{"compound": "Mg3Ir2Si", "space_group": "Fd-3m, No. 227", "method": "DFT-r2SCAN", "reflectivity at 450 nm [%]": 48, "reflectivity at 550 nm [%]": 49, "reflectivity at 633 nm [%]": 50, "reflectivity at 650 nm [%]": 50}
{"compound": "Ti2CoAg", "space_group": "P4/mmm, No. 123", "method": "DFT-r2SCAN", "reflectivity at 450 nm [%]": 48, "reflectivity at 550 nm [%]": 47, "reflectivity at 633 nm [%]": 51, "reflectivity at 650 nm [%]": 52}
{"compound": "CrMn2Co", "space_group": "P4/mmm", "method": "DFT-r2SCAN", "reflectivity at 450 nm [%]": 52, "reflectivity at 550 nm [%]": 50, "reflectivity at 633 nm [%]": 51, "reflectivity at 650 nm [%]": 51}
{"compound": "Mg8In2Ga3", "space_group": "Cmmm", "method": "DFT-r2SCAN", "reflectivity at 450 nm [%]": 71, "reflectivity at 550 nm [%]": 67, "reflectivity at 633 nm [%]": 67, "reflectivity at 650 nm [%]": 67}
{"compound": "La2YCu2Al7", "space_group": "R-3m, No. 166", "method": "DFT-r2SCAN", "reflectivity at 450 nm [%]": 63, "reflectivity at 550 nm [%]": 63, "reflectivity at 633 nm [%]": 63, "reflectivity at 650 nm [%]": 63}
{"compound": "RhPt6Al", "space_group": "P4/mmm, No. 123", "method": "DFT-r2SCAN", "reflectivity at 450 nm [%]": 63, "reflectivity at 550 nm [%]": 67, "reflectivity at 633 nm [%]": 67, "reflectivity at 650 nm [%]": 68}
{"compound": "La5Ru2Ga", "space_group": "I4/mcm, No. 140", "method": "DFT-r2SCAN", "reflectivity at 450 nm [%]": 59, "reflectivity at 550 nm [%]": 62, "reflectivity at 633 nm [%]": 64, "reflectivity at 650 nm [%]": 64}
{"compound": "CaMg2Au4", "space_group": "I4/mmm", "method": "DFT-r2SCAN", "reflectivity at 450 nm [%]": 66, "reflectivity at 550 nm [%]": 70, "reflectivity at 633 nm [%]": 58, "reflectivity at 650 nm [%]": 58}